Calculated properties

Cu2Mg6Sr in P4/mmm by DFT-r2SCAN => mean Bader effective charge QB of Sr 1.34 e, mean Bader effective charge QB of Mg 0.50 e, mean Bader effective charge QB of Cu -2.17 e